DFT results

Formula & Space group & Theory & Result \\
\hline
Li$_3$YB$_2$O$_6$ & #14 & r2SCAN & elastic constant (C46) -0.7 GPa \\
Ga$_2$Ni$_4$ZrY & #187 & r2SCAN & elastic constant (C11) 228 GPa; elastic constant (C12) 114 GPa; elastic constant (C13) 83.5 GPa; elastic constant (C33) 177 GPa; elastic constant (C44) 46.3 GPa \\
CoNb$_4$Si & #124 & r2SCAN & elastic constant (C11) 331 GPa; elastic constant (C12) 139 GPa; elastic constant (C13) 127 GPa; elastic constant (C33) 350 GPa; elastic constant (C44) 112 GPa; elastic constant (C66) 112 GPa \\
AuBa$_4$Sb$_2$ & #166 & r2SCAN+rVV10 & elastic constant (C11) 47.9 GPa; elastic constant (C12) 23.2 GPa; elastic constant (C13) 22.0 GPa; elastic constant (C33) 48.6 GPa; elastic constant (C44) 13.4 GPa; elastic constant (C14) 2.1 GPa \\
BiLa$_2$SbTe$_2$ & #115 & r2SCAN+rVV10 & elastic constant (C11) 107 GPa; elastic constant (C12) 50.9 GPa; elastic constant (C13) 32.0 GPa; elastic constant (C33) 87.1 GPa; elastic constant (C44) 23.2 GPa; elastic constant (C66) 65.1 GPa \\
Ta2WMo2Si3 & Ibam & r2SCAN & elastic constant (C44) 98.3 GPa; elastic constant (C55) 136 GPa; elastic constant (C66) 155 GPa \\
GaZn$_3$AgS$_5$ & #1 & r2SCAN & elastic constant (C24) 0.2 GPa; elastic constant (C25) 0.0 GPa; elastic constant (C26) -0.5 GPa; elastic constant (C34) 0.0 GPa; elastic constant (C35) -0.1 GPa; elastic constant (C36) 0.0 GPa \\
V2MoPd & P4/nmm & r2SCAN & elastic constant (C11) 334 GPa; elastic constant (C12) 165 GPa; elastic constant (C13) 156 GPa; elastic constant (C33) 283 GPa; elastic constant (C44) 29.3 GPa; elastic constant (C66) 62.9 GPa \\